We ran PET-OMAD-S (machine-learned potential) on BaPdSiGe2 in I4mm and found that its cell volume (Z = 2) is 205.1 Å³.
When zirconium diantimonide in Fddd, no. 70 is calculated with PET-OMAD-S (machine-learned potential), the unit cell volume is 540.7 Å³ and the number of formula units Z is 8.
We ran HSE06 hybrid DFT on Cs2KCl3 in P-3m1 and found that its cell volume V is 236.6 Å³, its number of atoms in the cell is 6 and its volume per atom is 39.44 Å³.
We ran MACE-MPA-0 (machine-learned potential) on Sr2ScNbO6 in Pmm2 and found that its cell volume V (Z = 1) is 139.4 Å³.
We ran r2SCAN meta-GGA on CoGa2Mn in I4/mmm, no. 139 and found that its unit cell volume (8 atoms) is 105.2 Å³.
We ran vdW-DF3-opt2 on manganese dibromide in P-3m1, no. 164 and found that its unit cell volume (Z = 1) is 77.94 Å³.
When GePtSc2 in P21/m, no. 11 is calculated with r2SCAN meta-GGA, the cell volume is 152.7 Å³ and the number of atoms in the cell is 8.
We ran r2SCAN meta-GGA on Sb6Se3Te in Pm, no. 6 and found that its unit-cell volume is 295.5 Å³, its number of formula units Z is 1 and its volume per atom is 29.55 Å³.
We ran r2SCAN meta-GGA on LaB4C4 in P-6m2 and found that its conventional cell volume (Z = 1) is 117.0 Å³.
When KS2Sb in P-3m1, no. 164 is calculated with HSE06 hybrid DFT, the unit-cell volume (4 atoms) is 104.7 Å³.
We ran r²SCAN+U on Mn2O7Sr2Y in P21/m, no. 11 and found that its unit cell volume is 291.6 Å³, its number of atoms in the cell is 24 and its volume per atom is 12.15 Å³.
We ran DFT (PBEsol) on Sn4GeTe5 in I4/mmm and found that its unit-cell volume is 601.9 Å³ and its number of formula units Z is 2.